We ran r2SCAN+U on CuCo2O4 in Cm and found that its convex hull distance ΔE_hull is 30 meV per atom and its calculated density is 6.12 g/cm3.
When Bi₃Ca₂Sn₂ in C2/m, #12 is calculated with r2SCAN+rVV10 (remark: metallic, and in good metals electrons carry most of the heat), the Pugh's ductility index (B/G) is 2.47, the longitudinal wave velocity is 2.92 km s⁻¹, the transverse acoustic velocity is 1.49 km s⁻¹, the vm is 1.67 km s⁻¹, the Debye temperature (ΘD) is 156 K and the κph,min is 0.32 W/m-K.
We ran DFT-r2SCAN on CaV2O6 in C222 (remark: has imaginary modes) and found that its maximum imaginary frequency in the phonon spectrum (given as negative) is -17 cm^-1, its maximum phonon frequency is 1040 cm^-1 and its frequency of the highest longitudinal optical (LO) mode at the Γ point is 1040 cm^-1.
When C₃Cd₂N₆Zn in C2/m, #12 (+1% (010) biaxial strain) is calculated with r2SCAN+D3(BJ)-ATM, the calculated minimum direct energy gap is 2.826 eV.